Calculated properties

O$_3$SSi$_2$ (P1), P1 order with 42% unlike pairs / SevenNet-l3i5 (machine-learned potential) / total energy with respect to the C2 configuration with 54% unlike-atom pairs: 4.977 meV atom⁻¹